First-principles data

According to DFT-r2SCAN, tetragonal AgAuCdSiS4 (I-4) has a unit cell volume of 352.7 Å³ and a number of atoms in the cell of 16.
At the MS-PBEl level, rhombohedral La2RhAu (R3m) shows a unit cell volume (hexagonal axes, 12 atoms) of 332.4 Å³ and a volume per atom of 27.70 Å³.
At the r2SCAN+rVV10 level, rhombohedral Mn4Fe3Sb3 (R3m) shows a unit cell volume (hexagonal axes) of 1041 Å³, a number of atoms in the cell of 60 and a volume per atom of 17.35 Å³.
At the DFT-r2SCAN level, orthorhombic GaTaO4 (Cmmm) shows a unit cell volume of 130.5 Å³ and a number of formula units Z of 2.